Simulation summary

According to r2SCAN, Y8NiGa2 in C2/m, monoclinic has an energy above hull of 84 meV/atom, a cohesive energy of 4.22 eV/atom, a states at Fermi level of 0.74 per eV per atom, an unenhanced Sommerfeld coefficient of 19.2 mJ/(mol K²) and a density of 5.17 g/cm³. At the r2SCAN+rVV10 level, CsNpAu2Sb2 in P-3m1, trigonal shows an energy above hull of 0.0 meV/atom, a cohesive energy of 3.82 eV/atom, a states at Fermi level of 0.13 per eV per atom, an unenhanced Sommerfeld coefficient of 1.80 mJ/(mol K²) and a density of 9.11 g/cm³. According to r2SCAN, Y7Ni2Zn in P4/mbm, tetragonal has an energy above hull of 17 meV/atom, a cohesive energy of 4.19 eV/atom, a states at Fermi level of 1.10 per eV per atom, an unenhanced Sommerfeld coefficient of 26.0 mJ/(mol K²) and a density of 5.21 g/cm³. Measurements on NbCo2 (Fd-3m) find a Sommerfeld coefficient of 18.9 mJ/(mol K²) (MgCu2 type). At the r2SCAN level, cubic Laves phase NbCo2 shows an energy above hull of 15 meV/atom, a cohesive energy of 5.36 eV/atom, a states at Fermi level of 0.69 per eV per atom, an unenhanced Sommerfeld coefficient of 4.86 mJ/(mol K²) and a density of 8.99 g/cm³. According to r2SCAN+rVV10, PdPt3Te8 in C2/m has an energy above hull of 1 meV/atom, a cohesive energy of 3.98 eV/atom, a states at Fermi level of 0.43 per eV per atom, an unenhanced Sommerfeld coefficient of 12.1 mJ/(mol K²), a density of 9.56 g/cm³ and a formation energy with spin-orbit coupling of -0.385 eV/atom. According to r2SCAN, Zr4Fe3Rh in Pmmm has an energy above hull of 89 meV/atom, a cohesive energy of 5.52 eV/atom, a states at Fermi level of 0.77 per eV per atom, an unenhanced Sommerfeld coefficient of 14.56 mJ/(mol K²) and a density of 7.83 g/cm³. At the r2SCAN+rVV10 level, CeBiOS2 in P4/nmm shows an energy above hull of 6 meV/atom, a cohesive energy of 5.13 eV/atom, a states at Fermi level of 0.73 per eV per atom, an unenhanced Sommerfeld coefficient of 8.65 mJ/(mol K²), a density of 6.57 g/cm³ and a formation energy with spin-orbit coupling of -1.914 eV/atom. At the r2SCAN level, BaCoAs2 in Fmm2, orthorhombic shows an energy above hull of 71 meV/atom, a cohesive energy of 3.83 eV/atom, a states at Fermi level of 0.40 per eV per atom, an unenhanced Sommerfeld coefficient of 3.72 mJ/(mol K²) and a density of 6.16 g/cm³. According to r2SCAN, YNiRhGa2 in I-4m2, tetragonal has an energy above hull of 39 meV/atom, a cohesive energy of 4.70 eV/atom, a states at Fermi level of 0.46 per eV per atom, an unenhanced Sommerfeld coefficient of 5.40 mJ/(mol K²) and a density of 7.69 g/cm³. According to r2SCAN, Pu3SnC in Pm-3m, cubic has an energy above hull of 0.0 meV/atom, a cohesive energy of 4.68 eV/atom, a states at Fermi level of 1.11 per eV per atom, an unenhanced Sommerfeld coefficient of 13.10 mJ/(mol K²), a density of 12.08 g/cm³ and a formation energy with spin-orbit coupling of -0.557 eV/atom. At the r2SCAN level, SrMgPt in P4/nmm shows an energy above hull of 0.0 meV/atom, a cohesive energy of 3.86 eV/atom, a states at Fermi level of 0.31 per eV per atom, an unenhanced Sommerfeld coefficient of 2.22 mJ/(mol K²), a density of 6.93 g/cm³ and a formation energy with spin-orbit coupling of -0.764 eV/atom. According to r2SCAN, Zr3V2Ga3 in P63/mcm has an energy above hull of 27 meV/atom, a cohesive energy of 4.88 eV/atom, a states at Fermi level of 0.51 per eV per atom, an unenhanced Sommerfeld coefficient of 9.68 mJ/(mol K²) and a density of 6.80 g/cm³. At the r2SCAN level, Y3Rh2 in R-3 shows an energy above hull of 7 meV/atom, a cohesive energy of 5.41 eV/atom, a states at Fermi level of 0.60 per eV per atom, an unenhanced Sommerfeld coefficient of 7.05 mJ/(mol K²) and a density of 6.72 g/cm³. According to r2SCAN, Zr2RhPt5 in Pbam has an energy above hull of 0.0 meV/atom, a cohesive energy of 6.74 eV/atom, a states at Fermi level of 0.42 per eV per atom, an unenhanced Sommerfeld coefficient of 7.84 mJ/(mol K²), a density of 16.31 g/cm³ and a formation energy with spin-orbit coupling of -1.058 eV/atom. At the r2SCAN+rVV10 level, InNp2Cl8 in C2/m, monoclinic shows an energy above hull of 94 meV/atom, a cohesive energy of 4.20 eV/atom, a states at Fermi level of 0.59 per eV per atom, an unenhanced Sommerfeld coefficient of 15.2 mJ/(mol K²), a density of 5.23 g/cm³ and a formation energy with spin-orbit coupling of -2.083 eV/atom. At the r2SCAN level, Sr2MgZn3Sn4 in P-4m2, tetragonal shows an energy above hull of 7 meV/atom, a cohesive energy of 2.71 eV/atom, a states at Fermi level of 0.22 per eV per atom, an unenhanced Sommerfeld coefficient of 5.2 mJ/(mol K²), a density of 5.75 g/cm³ and a formation energy with spin-orbit coupling of -0.434 eV/atom. According to r2SCAN, BaIn3Sn in Imm2, orthorhombic has an energy above hull of 15 meV/atom, a cohesive energy of 2.97 eV/atom, a states at Fermi level of 0.25 per eV per atom, an unenhanced Sommerfeld coefficient of 2.90 mJ/(mol K²), a density of 6.40 g/cm³ and a formation energy with spin-orbit coupling of -0.478 eV/atom. At the r2SCAN level, Rh18Zn11B8 in P4/mbm, tetragonal shows an energy above hull of 6 meV/atom, a cohesive energy of 4.90 eV/atom, a states at Fermi level of 0.26 per eV per atom, an unenhanced Sommerfeld coefficient of 22.6 mJ/(mol K²) and a density of 9.87 g/cm³. According to r2SCAN+rVV10, ordered SnSb0.5As0.5 in R3m, rhombohedral has an energy above hull of 89 meV/atom, a cohesive energy of 3.16 eV/atom, a states at Fermi level of 0.40 per eV per atom, an unenhanced Sommerfeld coefficient of 1.90 mJ/(mol K²), a density of 6.90 g/cm³ and a formation energy with spin-orbit coupling of 0.035 eV/atom. According to r2SCAN, Pu3BiH3 in Pm-3n, cubic has an energy above hull of 30 meV/atom, a cohesive energy of 3.36 eV/atom, a states at Fermi level of 0.99 per eV per atom, an unenhanced Sommerfeld coefficient of 16.38 mJ/(mol K²), a density of 12.09 g/cm³ and a formation energy with spin-orbit coupling of -0.590 eV/atom. At the r2SCAN level, HoTiGe in P4/nmm, tetragonal shows an energy above hull of 0.0 meV/atom, a states at Fermi level of 0.38 per eV per atom, an unenhanced Sommerfeld coefficient of 2.67 mJ/(mol K²), a density of 7.63 g/cm³ and a net moment without 4f moments of 0.49 μB per formula unit. At the r2SCAN level, Sr3LaAl3TaO12 in Amm2 shows an energy above hull of 55 meV/atom, a cohesive energy of 6.38 eV/atom, a states at Fermi level of 0.26 per eV per atom, an unenhanced Sommerfeld coefficient of 12.4 mJ/(mol K²), a density of 6.19 g/cm³ and a formation energy with spin-orbit coupling of -3.274 eV/atom. At the r2SCAN level, ScRu6Al5 in Immm, orthorhombic shows an energy above hull of 5 meV/atom, a cohesive energy of 5.66 eV/atom, a states at Fermi level of 0.88 per eV per atom, an unenhanced Sommerfeld coefficient of 24.8 mJ/(mol K²) and a density of 7.89 g/cm³. At the r2SCAN level, Y2PtZn2 in C2/m shows an energy above hull of 67 meV/atom, a cohesive energy of 4.12 eV/atom, a states at Fermi level of 0.69 per eV per atom, an unenhanced Sommerfeld coefficient of 8.15 mJ/(mol K²), a density of 7.87 g/cm³ and a formation energy with spin-orbit coupling of -0.739 eV/atom. According to r2SCAN, La2Pt2Sb in P4/mbm has an energy above hull of 65 meV/atom, a cohesive energy of 5.60 eV/atom, a states at Fermi level of 0.59 per eV per atom, an unenhanced Sommerfeld coefficient of 7.00 mJ/(mol K²), a density of 10.58 g/cm³ and a formation energy with spin-orbit coupling of -1.212 eV/atom. According to r2SCAN, Nb3MoGa in Imma, orthorhombic has an energy above hull of 105 meV/atom, a cohesive energy of 5.73 eV/atom, a states at Fermi level of 0.57 per eV per atom, an unenhanced Sommerfeld coefficient of 6.75 mJ/(mol K²) and a density of 8.76 g/cm³. According to r2SCAN, Ca3Mg2Al7 in R-3m, rhombohedral has an energy above hull of 22 meV/atom, a cohesive energy of 3.15 eV/atom, a states at Fermi level of 0.39 per eV per atom, an unenhanced Sommerfeld coefficient of 11.2 mJ/(mol K²) and a density of 2.32 g/cm³. At the r2SCAN level, Ba3ZnGe3 in C2/m, monoclinic shows an energy above hull of 58 meV/atom, a cohesive energy of 3.35 eV/atom, a states at Fermi level of 0.13 per eV per atom, an unenhanced Sommerfeld coefficient of 2.17 mJ/(mol K²) and a density of 5.54 g/cm³. At the r2SCAN level, Ti2VAlC in P4/mmm, tetragonal shows an energy above hull of 60 meV/atom, a cohesive energy of 5.64 eV/atom, a states at Fermi level of 0.26 per eV per atom, an unenhanced Sommerfeld coefficient of 3.05 mJ/(mol K²) and a density of 4.43 g/cm³. According to r2SCAN, Sc6CoNi2 in Immm, orthorhombic has an energy above hull of 38 meV/atom, a cohesive energy of 4.50 eV/atom, a states at Fermi level of 0.77 per eV per atom, an unenhanced Sommerfeld coefficient of 16.20 mJ/(mol K²) and a density of 4.40 g/cm³. According to r2SCAN, AgPt2S4 in Fd-3m has an energy above hull of 57 meV/atom, a cohesive energy of 4.06 eV/atom, a states at Fermi level of 0.63 per eV per atom, an unenhanced Sommerfeld coefficient of 10.43 mJ/(mol K²), a density of 7.69 g/cm³ and a formation energy with spin-orbit coupling of -0.340 eV/atom. According to r2SCAN+rVV10, Ta2WTe6 in C2/m has an energy above hull of 31 meV/atom, a cohesive energy of 4.75 eV/atom, a states at Fermi level of 0.24 per eV per atom, an unenhanced Sommerfeld coefficient of 5.22 mJ/(mol K²), a density of 9.13 g/cm³ and a formation energy with spin-orbit coupling of -0.283 eV/atom.